[r²SCAN+rVV10] Br4I2ThTl2 (C2/m, No. 12): nearest-neighbour bond length d(Th–Br) = 2.83 angstrom, nearest-neighbour bond length d(Th–I) = 3.07 angstrom, nearest-neighbour bond length d(Tl–Br) = 3.37 angstrom
[DFT (r2SCAN)] Sr5Si3H (I4/mcm): distance between nearest silicon atoms = 2.40 angstrom, nearest-neighbour bond length d(Sr–H) = 2.50 angstrom, nearest-neighbour bond length d(Sr–Si) = 3.27 angstrom
[DFT (r2SCAN)] O12Sc6V (R-3, No. 148): nearest-neighbour bond length d(V–O) = 1.88 angstrom, nearest-neighbour bond length d(Sc–O) = 2.03 angstrom
[r²SCAN+rVV10] As3La4O2Sr2 (I4/mmm, No. 139): nearest-neighbour bond length d(La–O) = 2.46 angstrom, nearest-neighbour bond length d(Sr–O) = 2.46 angstrom, nearest-neighbour bond length d(La–As) = 3.11 angstrom, nearest-neighbour bond length d(Sr–As) = 3.18 angstrom
[DFT (r2SCAN)] AuCa6In3 (P2_1/m, No. 11): nearest-neighbour bond length d(Ca–Au) = 2.98 angstrom, nearest-neighbour bond length d(Ca–In) = 3.15 angstrom, distance between nearest indium atoms = 3.23 angstrom
[r²SCAN+rVV10] Br3IRb (Pmmn, No. 59): nearest-neighbour bond length d(I–Br) = 2.68 angstrom, nearest-neighbour bond length d(Rb–Br) = 3.43 angstrom
[r²SCAN+rVV10] AgBS2 (C2/c, No. 15): nearest-neighbour bond length d(B–S) = 1.92 angstrom, nearest-neighbour bond length d(Ag–S) = 2.46 angstrom
[r²SCAN+rVV10] C21H16OS (P-1): nearest-neighbour bond length d(C–H) = 1.08 angstrom, nearest-neighbour bond length d(C–O) = 1.36 angstrom, distance between nearest carbon atoms = 1.38 angstrom, nearest-neighbour bond length d(C–S) = 1.75 angstrom
[DFT (r2SCAN)] InMg5Zn2 (I4/mcm, No. 140): distance between nearest zinc atoms = 2.53 angstrom, nearest-neighbour bond length d(Mg–Zn) = 2.80 angstrom, nearest-neighbour bond length d(Mg–In) = 2.99 angstrom
[r²SCAN+rVV10] C6H20Cl2N4O4S (C2/c, No. 15): nearest-neighbour bond length d(H–N) = 1.03 angstrom, nearest-neighbour bond length d(C–H) = 1.08 angstrom, distance between nearest nitrogen atoms = 1.45 angstrom, nearest-neighbour bond length d(O–S) = 1.48 angstrom, nearest-neighbour bond length d(C–Cl) = 1.78 angstrom
[r²SCAN+rVV10] C11H9ClN2O2 (P-1, No. 2): nearest-neighbour bond length d(H–N) = 1.02 angstrom, nearest-neighbour bond length d(H–O) = 1.03 angstrom, nearest-neighbour bond length d(C–H) = 1.08 angstrom, nearest-neighbour bond length d(C–N) = 1.16 angstrom, nearest-neighbour bond length d(C–O) = 1.25 angstrom, distance between nearest carbon atoms = 1.38 angstrom
[r²SCAN+rVV10] Mg3Si2O5(OH)4 (P31m): nearest-neighbour bond length d(H–O) = 0.96 angstrom, nearest-neighbour bond length d(Si–O) = 1.59 angstrom, nearest-neighbour bond length d(Mg–O) = 2.01 angstrom
[r²SCAN+rVV10] At3Cu2 (Imm2, No. 44): nearest-neighbour bond length d(Cu–At) = 2.62 angstrom
[r²SCAN+rVV10] CSb2Y4 (I4/mmm, No. 139): nearest-neighbour bond length d(Y–C) = 2.38 angstrom, nearest-neighbour bond length d(Y–Sb) = 3.12 angstrom
[DFT (r2SCAN)] La3Ag3Ga8 (Immm): distance between nearest gallium atoms = 2.56 angstrom, nearest-neighbour bond length d(Ag–Ga) = 2.69 angstrom, nearest-neighbour bond length d(La–Ga) = 3.15 angstrom
[DFT (r2SCAN)] BIn2LaRu2 (P4/mmm, No. 123): nearest-neighbour bond length d(Ru–B) = 2.15 angstrom, nearest-neighbour bond length d(Ru–In) = 2.69 angstrom, nearest-neighbour bond length d(La–B) = 3.03 angstrom
[r²SCAN+rVV10] C12H12N4S2 (P2_1/c, No. 14): nearest-neighbour bond length d(C–H) = 1.08 angstrom, nearest-neighbour bond length d(C–N) = 1.33 angstrom, nearest-neighbour bond length d(C–S) = 1.75 angstrom
[DFT (r2SCAN)] AgGa2Y2 (C2/m, No. 12): distance between nearest gallium atoms = 2.54 angstrom, nearest-neighbour bond length d(Ag–Ga) = 2.59 angstrom, nearest-neighbour bond length d(Y–Ga) = 3.05 angstrom
[r²SCAN+rVV10] Ga2AlTe3 (C2/m): distance between nearest gallium atoms = 2.42 angstrom, distance between nearest aluminum atoms = 2.55 angstrom, nearest-neighbour bond length d(Ga–Te) = 2.65 angstrom
[DFT (r2SCAN)] F8RaYb2 (C2/m, No. 12): nearest-neighbour bond length d(Yb–F) = 2.22 angstrom, nearest-neighbour bond length d(Ra–F) = 2.79 angstrom
[r²SCAN+U] Cr2KMnO8 (P-1, No. 2): nearest-neighbour bond length d(Cr–O) = 1.59 angstrom, nearest-neighbour bond length d(Mn–O) = 1.90 angstrom, nearest-neighbour bond length d(K–O) = 2.75 angstrom
[r²SCAN+U] BaCoO3 (C2, No. 5): nearest-neighbour bond length d(Co–O) = 1.84 angstrom, nearest-neighbour bond length d(Ba–O) = 2.74 angstrom
[r²SCAN+rVV10] C6H14O (C2/m, No. 12): nearest-neighbour bond length d(C–H) = 1.09 angstrom, nearest-neighbour bond length d(C–O) = 1.42 angstrom
[DFT (r2SCAN)] GeO8S2 (R3, No. 146): nearest-neighbour bond length d(S–O) = 1.41 angstrom, nearest-neighbour bond length d(Ge–O) = 1.85 angstrom